Simulation summary

Compound & Symmetry & Method & Result \\
\hline
rhombohedral NaBa₃BiO₆ & R3̄c & MACE-MPA-0 (machine-learned potential) & unit-cell volume (hexagonal axes) 1194 Å³; number of atoms in the cell 66 \\
tetragonal Sr₂Eu₂SbAsO & I4mm & r2SCAN+rVV10 & unit-cell volume (14 atoms) 388.9 Å³; volume per atom 27.78 Å³ \\